Simulation summary

Formula	Space group	Theory	Result
bromargyrite (AgBr)	-	LDA	cell volume V 177.9 Å³; number of atoms in the cell 8; volume per atom 22.23 Å³
SrHg	Pm-3m	MACE-MPA-0 (machine-learned potential)	volume of the unit cell 65.57 Å³; number of atoms in the cell 2
MnPdGe	P-62m	PBEsol	volume of the conventional unit cell 128.3 Å³; number of formula units Z 3; volume per atom 14.26 Å³
LuRh2B2	Fddd	PBE	cell volume (Z = 8) 565.2 Å³; volume per atom 14.13 Å³
CoPd4Cu	P4/mmm	r2SCAN	unit cell volume (Z = 1) 82.86 Å³
h-FeScO3	-	r2SCAN+U	unit-cell volume (Z = 6) 333.9 Å³; volume per atom 11.13 Å³
LiBiGe3Te5	Cm	r2SCAN	unit cell volume (Z = 2) 577.6 Å³
HfTi2C3	P-3m1	MACE-MPA-0 (machine-learned potential)	unit cell volume 66.19 Å³; number of formula units Z 1
CaNi12	I4/mmm	r2SCAN	cell volume 309.1 Å³; number of atoms in the cell 26
Bi2O3	P-3m1	PBE	unit-cell volume (5 atoms) 79.02 Å³; volume per atom 15.80 Å³
TaRuRhGe	I-4m2	r2SCAN+D3(BJ)	unit-cell volume 116.1 Å³; number of atoms in the cell 8
NaY14Ga3S12	Cm	r2SCAN	unit cell volume (60 atoms) 1336 Å³
AgLa2Y	P4/mmm	LDA	volume of the conventional unit cell 112.5 Å³; number of formula units Z 1
LuZn2	Imma	PET-OMAD-S (machine-learned potential)	unit cell volume 217.9 Å³; number of formula units Z 4; volume per atom 18.16 Å³
Sc2InO	Cmcm	r2SCAN	conventional cell volume 279.8 Å³; number of formula units Z 4
tetragonal Na3PS4	-	r2SCAN	cell volume V (16 atoms) 341.1 Å³; volume per atom 21.32 Å³